Calculated properties

r2SCAN run on tetragonal Sr₂PdPtN (space group P4/mmm) finished: shear modulus = 37.0 GPa, Young's modulus = 95.5 GPa, Poisson ratio = 0.29, density = 7.45 g/cm³, hydrostatic bulk modulus = 67.8 GPa, universal anisotropy index = 2.2
r2SCAN run on KV2TeO8 (space group C2/m) finished: electrons per atom (filled shells, K 3p) = 6.0, band centre from the Fermi level (filled shells, K 3p) = -13.12 eV, electrons per atom (filled shells, V 3d) = 2.9, band centre from the Fermi level (filled shells, V 3d) = -5.08 eV, electrons per atom (filled shells, Te 5s) = 1.0, band centre from the Fermi level (filled shells, Te 5s) = -10.10 eV
r2SCAN+rVV10 run on Rb2AgBr3 (space group Pnma) finished: electrons per atom (filled shells, Rb 4p) = 6.0, band centre from the valence band top (filled shells, Rb 4p) = -9.51 eV, electrons per atom (filled shells, Ag 4d) = 9.9, band centre from the valence band top (filled shells, Ag 4d) = -1.94 eV, electrons per atom (filled shells, Br 4p) = 5.7, band centre from the valence band top (filled shells, Br 4p) = -1.53 eV
AFQMC on cohesion (against r2SCAN) run on monoclinic SrAlSiN₃ (space group P2₁) finished: correction by AFQMC to the cohesive energy = 0.01 eV per atom
r2SCAN run on Zr3InS (space group C2/m) finished: volume = 21.1 Å³/atom
HSE06 run on monoclinic Gd₂WO₆ (space group C2/c) finished: computed least direct gap = 4.21 eV, computed band gap with spin-orbit coupling = 4.08 eV
r2SCAN+rVV10 run on hexagonal Li₃In₃Sn₅ (space group P6₃mc) finished: density = 5.46 g/cm³, energy above competing phases = 37 meV/atom, cohesive energy = 2.92 eV/atom, states at Fermi level = 0.07 per eV per atom
r2SCAN+rVV10 run on K2ZnSnTe4 (space group I-42m) finished: bulk modulus = 22 GPa